compound & space group & system & method & remark & result \\
\hline
tetragonal Ta2Ge & #139 & - & r2SCAN & - & density 14.16 g/cm³; mean distance to the nearest neighbour 2.815 Å; lattice constant a 3.424 Å; lattice constant c 8.695 Å; mean distance from the Ge site to its 10 nearest neighbours 2.834 Å \\
hexagonal Gd2Co2I & #187 & - & r2SCAN & - & electrons per atom (filled shells, I 5p) 5.3; band centre from the Fermi level (filled shells, I 5p) -5.16 eV \\
orthorhombic Al8SiO14 & #26 & - & r2SCAN & - & density 2.99 g/cm³; energy above competing phases 104 meV/atom; cohesive energy 6.35 eV/atom \\
orthorhombic Zr5C4O & #71 & - & r2SCAN & - & states at the Fermi level per eV per atom of its element (Zr 4d) 0.29; states at the Fermi level per eV per atom of its element (C 2p) 0.10; states at the Fermi level per eV per atom of its element (O 2p) 0.059 \\
tetragonal SrCo4Al8 & #139 & - & r2SCAN & - & mean Bader charge (Sr) 1.18 e; mean Bader charge (Co) -1.84 e; mean Bader charge (Al) 0.77 e \\
alpha-LiSiON & - & - & r2SCAN & - & mean Bader basin volume (Li) 3.1 Å³; mean Bader basin volume (Si) 3.0 Å³; mean Bader basin volume (O) 17.3 Å³; mean Bader basin volume (N) 15.6 Å³ \\
tetragonal ordered Cu3Ta0.5Nb0.5S4 & #115 & - & r2SCAN & - & shear modulus 27.2 GPa; Young's modulus 67.3 GPa; Poisson ratio 0.24; density 4.58 g/cm³; hydrostatic bulk modulus 42.7 GPa; universal anisotropy index 0.68 \\
amorphous O-Ta (28.6 at.% Ta, balance O) & - & point defect Ni_i & HSE06 & this method missed its lab check; a learned potential made the glass & standard deviation over sites of the vertical level above valence band (charge +3 to +2) 0.38 eV; standard deviation over sites of the vertical level above valence band (charge +2 to +1) 0.26 eV; standard deviation over sites of the vertical level above valence band (charge +1 to +2) 0.45 eV; standard deviation over sites of the vertical level above valence band (charge 0 to +1) 0.57 eV \\
MnRuCu3As & Pm & - & r2SCAN & - & calculated band gap 0.00 eV \\
orthorhombic GeS(001)/M-LiTa3O8(110) heterojunction & - & - & r2SCAN+rVV10 with HSE06 band edges & - & valence offset (film less substrate) 3.24 eV; conduction offset (film less substrate) 0.02 eV \\
Ba2HfTe2S2 & I4/mmm & (001) surface, ending in Te over Ba & r2SCAN+rVV10 & - & tensile surface stress averaged over directions 0.4 N/m \\
trigonal Y2Zr11C12 & #147 & - & r2SCAN & - & shear modulus 145 GPa; Young's modulus 348 GPa \\